{"formula": "rock-salt LaO", "case": "under biaxial strain of +1.5% in the (001) plane", "xc": "r2SCAN meta-GGA", "crystal density [g/cc]": 7.377, "average nearest-neighbour interatomic distance [Å]": 2.554, "shortest O–neighbor distance in the first coordination shell [Å]": 2.554, "distance from oxygen to the furthest atom in its first coordination sphere [Å]": 2.613, "perpendicular strain ε_⊥ along the (001) normal [%]": -0.809}
{"formula": "Au2CdSiS4", "sg": "Pmn21", "xc": "r2SCAN meta-GGA", "crystal density [g/cc]": 6.069, "average nearest-neighbour interatomic distance [Å]": 2.239, "a [Å]": 7.778, "lattice constant b [Å]": 7.123, "unit-cell parameter c [Å]": 6.546, "average of the 4 shortest interatomic distances from the Si site [Å]": 2.147}
{"formula": "NaMgBr3", "sg": "Pnma", "xc": "r2SCAN meta-GGA", "crystal density [g/cc]": 3.68, "energy above the convex hull of competing phases [meV atom⁻¹]": 40, "E_coh per atom [eV/atom]": 3.07}
{"formula": "amorphous As9S85Se6", "xc": "r²SCAN+rVV10", "remark": "a learned potential made the glass", "volumetric mass density [g/cc]": 2.35}
{"formula": "amorphous Zr68P18Cu14", "xc": "r2SCAN meta-GGA", "remark": "a learned potential made the glass", "mass per unit volume [g/cc]": 6.479, "average coordination number Z": 11.823, "average bond distance [Å]": 3.029, "energy of formation ΔE_f [eV/atom]": -0.524}